Simulation summary

HSE run on Bi12SnO20 in I23, (110) surface, ending in half a plane of Bi over 3 O, from the bulk band edges finished: conduction band minimum below the vacuum level = 2.63 eV
HSE run on Ag₂Cu₃ in P4/mmm, tetragonal, (100) slab, t_film = 6.9 Å finished: theoretical band gap E_g = 0.00 eV